r2SCAN meta-GGA gives La3NiInS7 (P6_3, hexagonal) a lanthanum electric field gradient (V_zz) of -10.8 ×10²¹ V/m², a lanthanum electric field gradient (EFG) asymmetry parameter of 0.74, a magnitude of e²qQ/h at the La site of 53.8 MHz, a highest nuclear quadrupole resonance frequency of lanthanum of 10.9 MHz, a nickel electric field gradient (V_zz) of 1.11 ×10²¹ V/m² and a nickel electric field gradient (EFG) asymmetry parameter of 0.00.